Calculated properties

DFT (r2SCAN) run on L12 InSc₃, arsenic dissolved at low concentration (remark: it replaces In; with a chemical potential of -1.46 eV for the replaced atom) finished: solution enthalpy referenced to the pure solute element = -2.14 eV